First-principles data

At the PBEsol+DMFT level, Ti6CSb2(111) [Fm-3m] (4.8 Å thick layer) shows a coefficient of the T-linear term in the electronic heat capacity of 47.592 mJ/(mol K²).
According to PBEsol+DMFT, Hf2MoPb [P4/mmm] has a coefficient of the T-linear term in the electronic heat capacity of 4.276 mJ/(mol K²).
According to PBEsol+DMFT, AuCuPd6 [P2/m] has a coefficient of the T-linear term in the electronic heat capacity of 34.000 mJ/(mol K²).
According to PBEsol+DMFT, Co2CaB2N(100) [I4/mmm] (6.9 Å thick layer) has a coefficient of the T-linear term in the electronic heat capacity of 16.926 mJ/(mol K²).